Computed values

cubic Cs₂HfBr₆, initial space group I4/m | PET-OMAD-S (machine-learned potential) | energy relative to the Fm-3m structure: 0.04 meV/atom
HfPd₂Al (P4/mmm) | M06-SX (remark: doubtful: it includes the strain energy of another functional's geometry) | energy relative to the Fm-3m structure: 110.8 meV/atom